TiFe3 (P4/mmm)
functional: r2SCAN meta-GGA
ΔE_hull: 43 meV/atom
E_coh per atom: 4.79 eV per atom
N(E_F): 0.54 per eV per atom
unrenormalized Sommerfeld coefficient γ_0: 5.12 mJ/(mol K²)
ρ_calc: 7.20 g/cc

SrCa₂SnSe₄ (P2/m)
functional: r²SCAN+rVV10
vib. entropy (50 K): 43.2 J/(mol K)
vib. entropy (100 K): 124.8 J/(mol K)
vib. entropy (200 K): 242.4 J/(mol K)
vib. entropy (298 K): 318.4 J/(mol K)
vib. entropy (600 K): 455.2 J/(mol K)
vib. entropy (1000 K): 556.0 J/(mol K)

La₄ScTe₅ (R3̄m)
functional: r²SCAN+rVV10
ΔE_hull: 29 meV/atom
E_coh per atom: 5.08 eV per atom
N(E_F): 0.69 per eV per atom
unrenormalized Sommerfeld coefficient γ_0: 16.3 mJ/(mol K²)
ρ_calc: 6.45 g/cc
heat of formation with spin-orbit effects included: -1.711 eV per atom

Hf3P4 (P4/nmm)
functional: PET-MAD, harmonic, on a structure that the potential relaxed and DFT didn't
upper-to-lower edge frequency ratio of the lowest phonon band gap (machine-learning potential, 1 if no gap): 1.13
E_ZP (ML potential): 40.5 meV/atom
harmonic lattice entropy at 298 K from ML force field phonons: 206.5 J/(mol K)

TiCoPt₂ (I4/mmm)
functional: r2SCAN meta-GGA
ΔE_hull: 0.0 meV/atom
E_coh per atom: 5.95 eV per atom
N(E_F): 0.44 per eV per atom
unrenormalized Sommerfeld coefficient γ_0: 4.12 mJ/(mol K²)
ρ_calc: 14.57 g/cc
heat of formation with spin-orbit effects included: -0.751 eV per atom

ordered YAs₀.₂₅P₀.₇₅ (Cmmm)
functional: r2SCAN meta-GGA
ΔE_hull: 4 meV/atom
E_coh per atom: 5.54 eV per atom
N(E_F): 0.07 per eV per atom
unrenormalized Sommerfeld coefficient γ_0: 0.34 mJ/(mol K²)
ρ_calc: 4.65 g/cc

PtIn₂ phase
functional: r2SCAN meta-GGA
reaction volume change ΔV/V_0 (elements → compound): -3.24 %
ΔH_f: -175.98 kJ/mol
energy relative to competing phases: -14.52 kJ/mol
Young modulus: 85.100 GPa
bulk modulus (K): 107.8 GPa
shear modulus of elasticity: 31.1 GPa

LaIrAl₆ (P4/mmm)
functional: GGA-PBEsol
lowest Γ-point phonon frequency excluding acoustic modes (imaginary reported as negative): 74.90 cm^-1
mean coefficient of linear thermal expansion at T = 300 K: 9.663 10⁻⁶/K
average Grüneisen parameter at 300 K: 1.430
heat capacity C_p at 300 K: 183.20 J/(mol K)
entropy at 298.15 K: 226.16 J/(mol K)